DFT results

hexagonal Cu-Zn-In compound CuZnIn2 (space group P63/mmc), on the lattice of IrZnIn2 by r²SCAN -> average nearest-neighbor distance 2.708 Å, ⟨d⟩ from the Cu site to its 11 NNs 2.826 Å
chalcopyrite CdGeAs2 (space group I-42d), +1.5% biaxial strain in the (110) plane by MS1 -> strain energy 3.893 meV/atom, average of the two in-plane principal stresses (tension taken as positive) 1.655 GPa
hexagonal barium cadmium germanide (BaCdGe) (space group P63/mmc), hole carriers by HSE06 + SOC -> thermopower S with 1e+18 carriers/cm³ at 900 K 7 μV K⁻¹, thermopower S with 1e+19 carriers/cm³ at 900 K 11 μV K⁻¹, thermopower S with 1e+20 carriers/cm³ at 900 K 43 μV K⁻¹, thermopower S with 1e+21 carriers/cm³ at 900 K 52 μV K⁻¹
imiterite Ag2HgS2, (010) face, 11.8 Å film by r²SCAN -> surface electron affinity (EA) 4.65 eV
monoclinic C10H10Cl4MnN2 (space group C2/c) by r²SCAN+rVV10 (remark: without LO-TO splitting) -> highest-frequency Γ mode without LO–TO splitting 3249 cm⁻¹
rhombohedral KAuF6 (potassium hexafluoroaurate) (space group R-3), on the lattice of RbAuF6 by r²SCAN -> low-frequency dielectric constant 6.7
cubic barium calcium copper oxide (Ba4CaCu3O9) (space group Pm-3n) by r²SCAN -> volume 15.4 Å3/atom
tetragonal BiSbO4 (bismuth antimonate) (space group I41/a) by HSEsol+SOC -> harmonic mean of the directional hole effective masses 1.357 mₑ, largest normal-mode wavenumber at the simulation cell's Brillouin-zone center 743.2 cm⁻¹
cubic Pb(100)/cubic ZnS(110), lattice match 2 by r²SCAN+rVV10 with HSE06 band edges (remark: this method failed a lab check: a barrier's change between two metals on one substrate) -> n-SBH 1.33 eV, p-SBH 2.08 eV
triclinic Co2As2O5 (space group P-1) by r²SCAN+U -> energy above the convex hull 0.0 meV/atom, mass density 4.76 g cm⁻³
orthorhombic potassium vanadium oxide (KV3O7) (space group Pmmn) by r²SCAN+U -> calculated E_g 1.01 eV
trigonal SrAs2O6 (space group P-31m), Cl_O defect by DD-RSH-CAM (remark: further charges may be stable) -> transition level (-1/+1) above E_v 5.93 eV, transition level (-1/+1) below E_c 1.67 eV
tetragonal NbP (niobium phosphide) (space group I41md), electrons in the conduction band by r²SCAN + SOC (remark: The undoped crystal's own electrons and holes change the coefficient by 10 μV/K or more up to 10²⁰ per cm³ at 300 K, up to 10²¹ at 600 K and up to 10²¹ at 900 K, and the second set's often at heavier doping and lower temperature too. Those values hang on the overlap, and on giving electrons and holes the same relaxation time. r2SCAN can close a real gap. HSE06 gives these bands no gap) -> peak relaxation-time-normalized power factor at 300 K 20 ×10¹⁰ W/(m K² s), peak relaxation-time-normalized power factor at 600 K 56 ×10¹⁰ W/(m K² s), peak relaxation-time-normalized power factor at 900 K 66 ×10¹⁰ W/(m K² s)
cubic antiperovskite Mg3SbN, carriers: holes by PBEsol, with HSE06's band energies -> μ_p along the axis of maximum hole mobility, from full matrix elements 260 cm2/V·s, hole weighted mobility μ_w (mobility × DOS mass^(3/2)) 110 cm2/V·s, hole momentum relaxation time 51 fs, thermopower magnitude at a hole density of 10¹⁸ cm⁻³ from the same model 370 μV K⁻¹, acoustic-phonon contribution to the hole resistivity, to the nearest 5% 0.00 %, m*_DOS,h (HSE06 bands) 0.57 mₑ
tetragonal V-Mo-Cr compound V4Mo4Cr (space group I4/mmm) by r²SCAN -> local magnetic moment on V 0.44 Bohr magnetons, local magnetic moment on Mo -0.09 Bohr magnetons, local magnetic moment on Cr -1.47 Bohr magnetons
tetragonal Zr3GeO8 (space group I-42m), V_Zr defect, site 4d at 0 0.5 0.25 by r²SCAN with HSE06 band edges -> unpaired-spin count for q = +4 0.00, unpaired-spin count for q = +3 1, unpaired-spin count for q = +1 1, unpaired-spin count for q = 0 0.00, unpaired-spin count for q = -1 1, unpaired-spin count for q = -2 0.00
Ra2SrN2 (space group P-3m1) by r²SCAN+rVV10 -> heat of formation -0.54 eV/atom
monoclinic Zr6ON5 (space group C2/m) by r²SCAN -> 4d-projected local density of states at the Fermi level per eV per zirconium atom 0.60, 2p-projected local density of states at the Fermi level per eV per oxygen atom 0.094, 2p-projected local density of states at the Fermi level per eV per nitrogen atom 0.12
CuAu-ordered InGaSb2 by r²SCAN+rVV10 -> avg. Bader charge (In) 0.50 e, avg. Bader charge (Ga) 0.40 e, avg. Bader charge (Sb) -0.45 e
trigonal NiSnTeO6 (space group P-31c) by r²SCAN+U -> n(Te 5s) per atom summed over filled states 0.7, occupied Te 5s band center relative to the valence band maximum -9.64 eV, n(Te 5p) per atom summed over filled states 1.2, occupied Te 5p band center relative to the valence band maximum -5.45 eV, n(O 2p) per atom summed over filled states 5.0, occupied O 2p band center relative to the valence band maximum -2.68 eV
monoclinic zirconia (space group P21/c), (Al_Zr + Sr_Zr) complex by HSE06 (remark: shallow levels aren't counted) -> q_min (most negative stable charge) -3 e
rhombohedral Sr3(AsO4)2 (strontium arsenate) (space group R-3m) by r²SCAN shifted to the HSE06 gap -> energy at which direct absorption first reaches 1 per micrometre 6.50 eV, calculated E_onset − E_g 0.35 eV, energy at which direct absorption first reaches 10 per micrometre 7.01 eV, α_direct at λ = 589 nm 0.00 per μm, ideal PCE at 0.5 μm absorber thickness (direct transitions only) 0.0 %
PtSeTe on MoTeS by r²SCAN+rVV10 with HSE06 band edges (remark: unreliable, as it has next to no gap; this method failed a lab check: barrier for holes) -> valence-band edge of MoTeS above that of PtSeTe -1.20 eV
orthorhombic Zr2SeS (space group Aem2) by PET-OMat-S (machine-learned potential) -> transverse wave speed c_T in a polycrystalline solid 2.189 km/s, Debye temperature from elastic wave velocities 271.5 K